With DFT (r2SCAN), we obtain for Sm<sub>4</sub>Ge<sub>3</sub>S<sub>12</sub> in R3c a rms displacement along one axis at 0 K (Sm) of 0.040 Å, a rms displacement along one axis at 0 K (Ge) of 0.041 Å and a rms displacement along one axis at 0 K (S) of 0.054 Å. With DFT (r2SCAN), we obtain for Sc<sub>4</sub>Ru<sub>7</sub>Ge<sub>6</sub> in Im-3m a rms displacement along one axis at 0 K (Sc) of 0.049 Å, a rms displacement along one axis at 0 K (Ru) of 0.034 Å and a rms displacement along one axis at 0 K (Ge) of 0.038 Å. With DFT (r2SCAN), we obtain for Cu<sub>2</sub>MgCr<sub>4</sub>S<sub>8</sub> in R-3m a rms displacement along one axis at 0 K (Cu) of 0.053 Å, a rms displacement along one axis at 0 K (Mg) of 0.059 Å, a rms displacement along one axis at 0 K (Cr) of 0.041 Å and a rms displacement along one axis at 0 K (S) of 0.047 Å. With DFT (r2SCAN), we obtain for BaSm2O4 in Pnma a rms displacement along one axis at 0 K (Ba) of 0.036 Å, a rms displacement along one axis at 0 K (Sm) of 0.031 Å and a rms displacement along one axis at 0 K (O) of 0.059 Å. With DFT (r2SCAN), we obtain for wurtzite beryllium selenide a rms displacement along one axis at 0 K (Be) of 0.067 Å and a rms displacement along one axis at 0 K (Se) of 0.038 Å. With DFT (r2SCAN), we obtain for GaCrS<sub>3</sub> in Pnma a rms displacement along one axis at 0 K (Ga) of 0.044 Å, a rms displacement along one axis at 0 K (Cr) of 0.042 Å and a rms displacement along one axis at 0 K (S) of 0.050 Å. Calculations on KTlO<sub>2</sub> in R-3m with DFT (r2SCAN) yield a rms displacement along one axis at 0 K (K) of 0.056 Å, a rms displacement along one axis at 0 K (Tl) of 0.031 Å and a rms displacement along one axis at 0 K (O) of 0.060 Å. With DFT (r2SCAN), we obtain for MgGa<sub>2</sub>TeO<sub>6</sub> in C2/c a rms displacement along one axis at 0 K (Mg) of 0.052 Å, a rms displacement along one axis at 0 K (Ga) of 0.037 Å, a rms displacement along one axis at 0 K (Te) of 0.032 Å and a rms displacement along one axis at 0 K (O) of 0.056 Å. With DFT (r2SCAN), we obtain for YScO<sub>2</sub>(O<sub>2</sub>) in Cm a rms displacement along one axis at 0 K (Y) of 0.033 Å, a rms displacement along one axis at 0 K (Sc) of 0.041 Å and a rms displacement along one axis at 0 K (O) of 0.054 Å. With r²SCAN+rVV10, we obtain for BaCuAsS<sub>4</sub> in I-4 a rms displacement along one axis at 0 K (Ba) of 0.044 Å, a rms displacement along one axis at 0 K (Cu) of 0.054 Å, a rms displacement along one axis at 0 K (As) of 0.044 Å and a rms displacement along one axis at 0 K (S) of 0.061 Å. With r²SCAN+rVV10, we obtain for palladium phosphide sulfide (PdPS) in Pbcn a rms displacement along one axis at 0 K (Pd) of 0.036 Å, a rms displacement along one axis at 0 K (P) of 0.045 Å and a rms displacement along one axis at 0 K (S) of 0.048 Å. Calculations on La<sub>3</sub>CuSiS<sub>7</sub> in P6<sub>3</sub> with DFT (r2SCAN) yield a rms displacement along one axis at 0 K (La) of 0.036 Å, a rms displacement along one axis at 0 K (Cu) of 0.049 Å, a rms displacement along one axis at 0 K (Si) of 0.047 Å and a rms displacement along one axis at 0 K (S) of 0.052 Å.